Computed values

* tetragonal Co1 Cu1 Hf1 Si2 in I-4m2, #119: MACE-MPA-0 (machine-learned potential) unit cell volume (Z = 2) 137.5 Å³
* rhombohedral C1 Si6 Sn1 in R3m, #160: SevenNet-l3i5 (machine-learned potential) conventional cell volume (hexagonal axes, 24 atoms) 460.9 Å³
* C14 NbMn2: r²SCAN0 volume of the unit cell 202.2 Å³, number of atoms in the cell 12
* tetragonal Nd2 O4 Pd1 in I4/mmm, #139: r²SCAN unit cell volume 198.5 Å³, number of formula units Z 2